[r2SCAN] Gd3CuO6 (space group P-1, no. 2), (01-1) surface plane, outermost layer a half layer of CuO2, subsurface GdO: Cu surface-atom displacement along the outward normal, referenced to the slab center = -0.23 angstrom
[r2SCAN] Nb5Si3B (space group P63/mcm, no. 193), (0001) surface plane, outermost layer a half layer of Nb2B, subsurface Nb3Si3: Nb surface-atom displacement along the outward normal, referenced to the slab center = -0.12 angstrom, B surface-atom displacement along the outward normal, referenced to the slab center = -0.76 angstrom
[r2SCAN] Zr2Te (space group Pnma, no. 62), (101) surface plane, outermost layer Zr, subsurface Zr, Zr, 2 Te and Zr: Zr surface-atom displacement along the outward normal, referenced to the slab center = -0.03 angstrom
[r2SCAN] Ti3VC2 (space group Imma, no. 74), (011) surface plane, outermost layer C, subsurface 2 Ti: C surface-atom displacement along the outward normal, referenced to the slab center = -1.05 angstrom